BaTmAgSe3 (space group Cmcm) by r2SCAN+rVV10 -> electron density-of-states effective mass 0.70 m₀, Nc at 300 K 1.5e+19 per cm³, spacing of the two lowest CBs 0.35 eV, effective mass (holes) 0.62 m₀, hole density-of-states effective mass 0.68 m₀, effective valence band density of states (300 K) 1.4e+19 per cm³
RaH2SiP4O14 (space group P-1) by DFT (r2SCAN) -> electron density-of-states effective mass 0.51 m₀, Nc at 300 K 9.2e+18 per cm³, spacing of the two lowest CBs 1.74 eV, effective mass (holes) 8.4 m₀, hole density-of-states effective mass 12 m₀, effective valence band density of states (300 K) 1e+21 per cm³
Zn4Te3Se (space group #215) by r2SCAN+rVV10 -> electron density-of-states effective mass 0.16 m₀, Nc at 300 K 1.6e+18 per cm³, spacing of the two lowest CBs 0.94 eV, effective mass (holes) 0.52 m₀, hole density-of-states effective mass 1.6 m₀, effective valence band density of states (300 K) 5.2e+19 per cm³
KAcHfO4 (space group #107) by DFT (r2SCAN) -> electron density-of-states effective mass 1.8 m₀, Nc at 300 K 5.8e+19 per cm³, spacing of the two lowest CBs 0.00 eV, effective mass (holes) 3.1 m₀, hole density-of-states effective mass 8.5 m₀, effective valence band density of states (300 K) 6.2e+20 per cm³
Cs2AuH (space group #63) by r2SCAN+rVV10 -> electron density-of-states effective mass 1.0 m₀, Nc at 300 K 2.5e+19 per cm³, spacing of the two lowest CBs 0.79 eV, effective mass (holes) 0.42 m₀, hole density-of-states effective mass 0.85 m₀, effective valence band density of states (300 K) 2e+19 per cm³
Ba3W2O9 (space group R-3m) by DFT (r2SCAN) -> electron density-of-states effective mass 1.1 m₀, Nc at 300 K 2.9e+19 per cm³, spacing of the two lowest CBs 0.26 eV, effective mass (holes) 4.2 m₀, hole density-of-states effective mass 13 m₀, effective valence band density of states (300 K) 1.1e+21 per cm³
Cs2LiAmI6 (space group #225) by r2SCAN+rVV10 -> electron density-of-states effective mass 1.8 m₀, Nc at 300 K 5.8e+19 per cm³, E(next same-spin CB) − E(lowest CB) 3.24 eV, energy offset to the CBM of the other spin channel 2.88 eV, effective mass (holes) 1.5 m₀, hole density-of-states effective mass 3.5 m₀
NaLiUF6 (space group #102) by r2SCAN+U -> electron density-of-states effective mass 29 m₀, Nc at 300 K 3.9e+21 per cm³, E(next same-spin CB) − E(lowest CB) 0.00 eV, energy offset to the CBM of the other spin channel 0.65 eV, hole density-of-states effective mass 31 m₀, effective valence band density of states (300 K) 4.4e+21 per cm³
C15H11BrN2O (space group #2) by r2SCAN+rVV10 -> electron density-of-states effective mass 4.2 m₀, Nc at 300 K 2.2e+20 per cm³, spacing of the two lowest CBs 0.04 eV, effective mass (holes) 6.0 m₀, hole density-of-states effective mass 6.8 m₀, effective valence band density of states (300 K) 4.4e+20 per cm³
KAg3Se2 (space group C2/m) by DFT (r2SCAN) -> electron density-of-states effective mass 0.16 m₀, Nc at 300 K 1.6e+18 per cm³, spacing of the two lowest CBs 1.23 eV, effective mass (holes) 0.75 m₀, hole density-of-states effective mass 2.1 m₀, effective valence band density of states (300 K) 7.9e+19 per cm³
KSi2O4(OH) (space group #12) by DFT (r2SCAN) -> electron density-of-states effective mass 0.53 m₀, Nc at 300 K 9.8e+18 per cm³, spacing of the two lowest CBs 2.07 eV, effective mass (holes) 18 m₀, hole density-of-states effective mass 19 m₀, effective valence band density of states (300 K) 2.1e+21 per cm³
HgCd3Se4 (space group #31) by r2SCAN+rVV10 -> electron density-of-states effective mass 0.069 m₀, Nc at 300 K 4.6e+17 per cm³, spacing of the two lowest CBs 1.39 eV, effective mass (holes) 1.0 m₀, hole density-of-states effective mass 1.5 m₀, effective valence band density of states (300 K) 4.5e+19 per cm³
Na2GaVF8 (space group #65) by r2SCAN+U -> electron density-of-states effective mass 30 m₀, Nc at 300 K 4.2e+21 per cm³, E(next same-spin CB) − E(lowest CB) 1.67 eV, energy offset to the CBM of the other spin channel 1.26 eV, hole density-of-states effective mass 14 m₀, effective valence band density of states (300 K) 1.4e+21 per cm³
YAuSnSeS2 (space group #63) by r2SCAN+rVV10 -> electron density-of-states effective mass 1.7 m₀, Nc at 300 K 5.5e+19 per cm³, spacing of the two lowest CBs 0.00 eV, effective mass (holes) 0.33 m₀, hole density-of-states effective mass 0.43 m₀, effective valence band density of states (300 K) 7.1e+18 per cm³
Rb2HgF4 (space group #139) by DFT (r2SCAN) -> electron density-of-states effective mass 0.64 m₀, Nc at 300 K 1.3e+19 per cm³, spacing of the two lowest CBs 3.67 eV, effective mass (holes) 0.95 m₀, hole density-of-states effective mass 2.4 m₀, effective valence band density of states (300 K) 9.5e+19 per cm³
Bi2O2S (space group #139) by DFT (r2SCAN) -> electron density-of-states effective mass 0.23 m₀, Nc at 300 K 2.8e+18 per cm³, spacing of the two lowest CBs 3.56 eV, effective mass (holes) 0.85 m₀, hole density-of-states effective mass 13 m₀, effective valence band density of states (300 K) 1.2e+21 per cm³
Rb3CaHg2F9 (space group #164) by DFT (r2SCAN) -> electron density-of-states effective mass 0.55 m₀, Nc at 300 K 1e+19 per cm³, spacing of the two lowest CBs 2.41 eV, effective mass (holes) 2.7 m₀, hole density-of-states effective mass 12 m₀, effective valence band density of states (300 K) 9.9e+20 per cm³
C9H20N4 (space group #36) by r2SCAN+rVV10 -> electron density-of-states effective mass 4.4 m₀, Nc at 300 K 2.3e+20 per cm³, spacing of the two lowest CBs 0.00 eV, hole density-of-states effective mass 25 m₀, effective valence band density of states (300 K) 3.2e+21 per cm³, splitting of the top two valence bands 0.00 eV
BaTiNb2O8 (space group #12) by DFT (r2SCAN) -> electron density-of-states effective mass 2.1 m₀, Nc at 300 K 7.6e+19 per cm³, spacing of the two lowest CBs 0.42 eV, effective mass (holes) 3.1 m₀, hole density-of-states effective mass 4.3 m₀, effective valence band density of states (300 K) 2.2e+20 per cm³
Tl2TcI4Cl2 (space group #12) by r2SCAN+rVV10 -> electron density-of-states effective mass 1.2 m₀, Nc at 300 K 3.1e+19 per cm³, E(next same-spin CB) − E(lowest CB) 0.36 eV, effective mass (holes) 0.88 m₀, hole density-of-states effective mass 1.6 m₀, effective valence band density of states (300 K) 5.3e+19 per cm³
C11H11NO4 (space group #2) by r2SCAN+rVV10 -> electron density-of-states effective mass 15 m₀, Nc at 300 K 1.4e+21 per cm³, spacing of the two lowest CBs 0.01 eV, effective mass (holes) 7.7 m₀, hole density-of-states effective mass 9.3 m₀, effective valence band density of states (300 K) 7.2e+20 per cm³
CsSrUCl6 (space group P-31c) by r2SCAN+U -> electron density-of-states effective mass 11 m₀, Nc at 300 K 9.3e+20 per cm³, E(next same-spin CB) − E(lowest CB) 0.00 eV, energy offset to the CBM of the other spin channel 0.31 eV, hole density-of-states effective mass 34 m₀, effective valence band density of states (300 K) 5e+21 per cm³
CsTlHg2F8 (space group #10) by DFT (r2SCAN) -> electron density-of-states effective mass 0.80 m₀, Nc at 300 K 1.8e+19 per cm³, spacing of the two lowest CBs 2.02 eV, effective mass (holes) 3.4 m₀, hole density-of-states effective mass 4.0 m₀, effective valence band density of states (300 K) 2e+20 per cm³
Na3Mg2CoO6 (space group C2/m) by r2SCAN+U -> electron density-of-states effective mass 5.1 m₀, Nc at 300 K 2.9e+20 per cm³, E(next same-spin CB) − E(lowest CB) 0.29 eV, effective mass (holes) 5.3 m₀, hole density-of-states effective mass 8.7 m₀, effective valence band density of states (300 K) 6.4e+20 per cm³
Sr(O2)Br2 (space group #12) by r2SCAN+rVV10 -> electron density-of-states effective mass 31 m₀, Nc at 300 K 4.3e+21 per cm³, E(next same-spin CB) − E(lowest CB) 0.03 eV, hole density-of-states effective mass 37 m₀, effective valence band density of states (300 K) 5.6e+21 per cm³, energy offset ΔE to the next same-spin valence band 0.01 eV
LiNbO2F2 (space group #14) by DFT (r2SCAN) -> electron density-of-states effective mass 5.7 m₀, Nc at 300 K 3.4e+20 per cm³, spacing of the two lowest CBs 0.00 eV, effective mass (holes) 6.1 m₀, hole density-of-states effective mass 14 m₀, effective valence band density of states (300 K) 1.3e+21 per cm³
CaYbInSe4 (space group Pnma) by r2SCAN+rVV10 -> electron density-of-states effective mass 8.2 m₀, Nc at 300 K 5.9e+20 per cm³, E(next same-spin CB) − E(lowest CB) 0.00 eV, effective mass (holes) 2.8 m₀, hole density-of-states effective mass 4.2 m₀, effective valence band density of states (300 K) 2.2e+20 per cm³
RbNaPuS3 (space group #11) by r2SCAN+rVV10 -> electron density-of-states effective mass 11 m₀, Nc at 300 K 9.1e+20 per cm³, E(next same-spin CB) − E(lowest CB) 0.00 eV, energy offset to the CBM of the other spin channel 1.29 eV, effective mass (holes) 1.0 m₀, hole density-of-states effective mass 1.4 m₀
Mg2MnN3 (space group Cmc21) by DFT (r2SCAN) -> electron density-of-states effective mass 2.8 m₀, Nc at 300 K 1.2e+20 per cm³, E(next same-spin CB) − E(lowest CB) 0.09 eV, effective mass (holes) 3.2 m₀, hole density-of-states effective mass 3.9 m₀, effective valence band density of states (300 K) 1.9e+20 per cm³
CsRbZnBr4 (space group #11) by r2SCAN+rVV10 -> electron density-of-states effective mass 0.38 m₀, Nc at 300 K 5.8e+18 per cm³, spacing of the two lowest CBs 0.93 eV, effective mass (holes) 1.1 m₀, hole density-of-states effective mass 2.6 m₀, effective valence band density of states (300 K) 1e+20 per cm³
C15H9BrClN2O3Re (space group #2) by r2SCAN+rVV10 -> electron density-of-states effective mass 5.4 m₀, Nc at 300 K 3.1e+20 per cm³, spacing of the two lowest CBs 0.02 eV, effective mass (holes) 31 m₀, hole density-of-states effective mass 14 m₀, effective valence band density of states (300 K) 1.3e+21 per cm³
CaPb2P2 (space group #194) by r2SCAN+rVV10 -> electron density-of-states effective mass 0.95 m₀, Nc at 300 K 2.3e+19 per cm³, spacing of the two lowest CBs 0.38 eV, effective mass (holes) 0.25 m₀, hole density-of-states effective mass 0.30 m₀, effective valence band density of states (300 K) 4.1e+18 per cm³